Calculated properties

Compound & Space group & Theory & Remark & Formation energy from the elements [eV atom⁻¹] & lab value \\
\hline
iron tellurate & P4$_2$/mnm & r2SCAN+U & - & -1.51 & - \\
chalcopyrite AgInSe2 & I-42d & PBE0 & - & -0.57 & formation enthalpy = -241.8 kJ/mol \\
hexagonal lanthanum oxide & - & DFT (r2SCAN) & - & -3.70 & formation enthalpy = -1793.7 kJ/mol, or -3.7181 eV/atom (A-type hexagonal) \\
CdHg3Te4 & I-42m & PET-OMat-S (machine-learned potential) & - & -0.23 & - \\
Ta3W & Cm & DFT (r2SCAN) & - & -0.03 & - \\
(CO$_2$)$_2$(SO$_3$) & P2$_1$ & r2SCAN+rVV10 & - & -1.27 & - \\
RbLaSe2 & P63/mmc & r2SCAN+rVV10 & - & -2.08 & - \\
NbV$_2$CrN$_4$ & Cmmm & RPA@PBEsol & doubtful: it includes the strain energy of another functional's geometry & -0.82 & - \\
NaAgCO$_3$ & C2/c & DFT (r2SCAN) & - & -1.37 & - \\
Ag$_2$HfGeO$_5$ & Pnma & DFT (r2SCAN) & - & -1.90 & - \\
Ni$_4$In$_2$Sn & R$\bar{3}$m & vdW-DF-cx & doubtful: it includes the strain energy of another functional's geometry & 0.22 & - \\
Sb$_5$(PO$_4$)$_6$ & P1 & DFT (r2SCAN) & - & -1.95 & - \\
NbNiCo2 & P4/mmm & DFT (PBEsol) & - & -0.25 & - \\
HfZr$_4$Co$_5$ & P4/mmm & DFT (r2SCAN) & - & -0.34 & - \\
HfNi$_6$Sn & P$\bar{6}$m2 & DFT (PBEsol) & - & -0.34 & - \\
RbCaF3 & Pm-3m & vdW-DF-cx & - & -3.56 & - \\
Co3Ta4Se12 & P-1 & r2SCAN+rVV10 & - & -0.74 & - \\
Cd$_3$Cr$_9$S$_{16}$ & P$\bar{4}$m2 & DFT (r2SCAN) & - & -1.00 & - \\
Sr$_{16}$Hf$_{15}$TeO$_{48}$ & P1 & r2SCAN0 & - & -3.57 & - \\
ZrTiN$_2$O & C2/m & r2SCAN+rVV10 & - & -2.32 & - \\
Hf$_8$C$_3$P$_2$N$_3$ & P$\bar{3}$m1 & DFT (r2SCAN) & - & -1.43 & - \\
Pd$_5$Se & C2/m & WC & doubtful: it includes the strain energy of another functional's geometry & -0.10 & - \\
Sn$_2$GeZnO$_4$ & Pm & SCAN+rVV10 & - & -1.30 & - \\
Ba$_2$Ir$_3$O$_9$ & I23 & DFT (r2SCAN) & - & -1.60 & - \\
GeSi$_5$ & Imm2 & DFT (PBEsol) & - & 0.00 & - \\
ScAl$_6$GaP$_8$ & P3m1 & DFT (r2SCAN) & - & -0.74 & - \\
NiAg$_4$Al$_5$ & P3m1 & DFT (r2SCAN) & - & -0.09 & - \\
Au$_4$PdIn & C2/m & DFT-LDA & - & -0.17 & - \\
Y9Mg4Ir & P63/mmc & DFT (r2SCAN) & - & -0.26 & - \\
PtAl$_4$Si & P4/mmm & RPA@r2SCAN & - & -0.48 & - \\
Y$_4$AsSe$_3$ & I4/mmm & DFT (r2SCAN) & - & -2.00 & - \\
Bi2FeO6 & P321 & r2SCAN+U & - & -1.23 & - \\